First-principles data

r2SCAN0 predicts that MgSc2HfO6 (R3) has a volume of the conventional unit cell (hexagonal axes) of 343.1 Å³, a number of atoms in the cell of 30 and a volume per atom of 11.44 Å³. GGA-PBE gives V2MoB6 (C2/m) a volume of the conventional unit cell of 147.2 Å³ and a number of formula units Z of 2. r²SCAN predicts that Ta5B2P (I4/mcm) has a unit cell volume (Z = 4) of 436.2 Å³ and a volume per atom of 13.63 Å³. HSE06 gives Gd2NH3 (Pn-3m) a unit-cell volume of 155.0 Å³, a number of atoms in the cell of 12 and a volume per atom of 12.92 Å³. r2SCAN+rVV10 gives Cs2SnGeBr6 (R3) a volume of the unit cell (hexagonal axes) of 1085 Å³, a number of formula units Z of 3 and a volume per atom of 36.16 Å³. r2SCAN+U gives SrNi2V2O8 (R-3) a unit-cell volume (hexagonal axes) of 464.9 Å³ and a number of formula units Z of 3. r2SCAN+rVV10 predicts that InF (Pbcm) has a volume of the unit cell of 150.6 Å³, a number of formula units Z of 4 and a volume per atom of 18.83 Å³. SG4 predicts that Ni3Pd3Sn2 (P21/m) has a cell volume (16 atoms) of 227.0 Å³. PET-OMat-S (machine-learned potential) predicts that NaPtGe3 (I4mm) has a unit-cell volume (Z = 2) of 205.0 Å³ and a volume per atom of 20.50 Å³. r2SCAN+rVV10 gives C13H12AlCl3N2 (P-1) a unit cell volume of 721.7 Å³ and a number of atoms in the cell of 62. r2SCAN+rVV10 gives ZrGe8Si3Se24 (P1) a conventional cell volume (36 atoms) of 973.8 Å³. r²SCAN predicts that NdAu2Ge2 (I4/mmm) has a volume of the conventional unit cell of 203.7 Å³, a number of atoms in the cell of 10 and a volume per atom of 20.37 Å³. HISS predicts that RuRhInSn (F-43m) has a unit-cell volume (Z = 4) of 256.7 Å³ and a volume per atom of 16.04 Å³. LAK predicts that CaF2-type nickel disilicide has a unit-cell volume (Z = 4) of 159.3 Å³ and a volume per atom of 13.27 Å³. PET-OMat-S+D3(BJ) (machine-learned potential) gives Mg5BeS3Te3 (Cm) a volume of the conventional unit cell of 600.8 Å³, a number of atoms in the cell of 24 and a volume per atom of 25.03 Å³. WC predicts that Pd5In2Cu (I4/mmm) has a volume of the unit cell (Z = 2) of 247.6 Å³ and a volume per atom of 15.47 Å³. PET-OMat-S (machine-learned potential) gives NaIn2I3 (Immm) a conventional cell volume of 490.7 Å³ and a number of formula units Z of 2. r2SCAN+U gives strontium manganite (R-3m) a volume of the unit cell (hexagonal axes) of 1246 Å³ and a number of atoms in the cell of 90. r2SCAN+rVV10 predicts that FrCsPdBr4 (Pmmm) has a volume of the unit cell (Z = 1) of 292.7 Å³. r²SCAN predicts that NaInSe2 (R3m) has a cell volume (hexagonal axes, Z = 3) of 293.8 Å³ and a volume per atom of 24.48 Å³. PET-MAD-S 1.6+D3(BJ) (machine-learned potential) predicts that tantalum iridium telluride (Pmn21) has a cell volume V (24 atoms) of 633.3 Å³ and a volume per atom of 26.39 Å³. r²SCAN predicts that ordered Na2Ba0.5Sr0.5CdSb2 (Pm) has a unit cell volume (12 atoms) of 366.2 Å³. r²SCAN gives HfIrCu (Cmcm) a volume of the unit cell of 192.0 Å³ and a number of atoms in the cell of 12. r²SCAN predicts that YSc2MgPt2 (P-3m1) has a cell volume of 122.6 Å³, a number of atoms in the cell of 6 and a volume per atom of 20.44 Å³.